DFT results

RbPb2Cl5 (P21/c) was studied in DFT-PBE, where its cell parameter a equals 9.094 angstrom, its b lattice parameter equals 8.351 angstrom, its lattice parameter c equals 12.810 angstrom and its unit cell parameter beta equals 90.57 degrees.

Y$_{3}$AsSe$_{2}$ (Immm) was studied in DFT-r2SCAN, where its volume-normalized absorption cross section of a small nanosphere in water (400–700 nm) equals 17 μm²/μm³ and its volume-normalized absorption cross section of a small nanosphere in water (700–1350 nm) equals 27 μm²/μm³.

Within r²SCAN+U, CrSbO$_{4}$ (chromium antimonate) (Cmmm) (600 K) is found to have a frequency below which phonons contribute 50% of κ$_{L}$ in 100 nm grains of 150 cm⁻¹ and a frequency below which phonons contribute 90% of κ$_{L}$ in 100 nm grains of 335 cm⁻¹.

A Ta atom occupying a vanadium lattice site in ZrNbV$_{4}$ (F$\bar{4}$3m) (sublattice concentration 1/16) was studied in DFT-HSE06 (remark: doubtful: it includes the strain energy of another functional's geometry), where its substitution energy E$_{sub}$ equals 0.0 eV.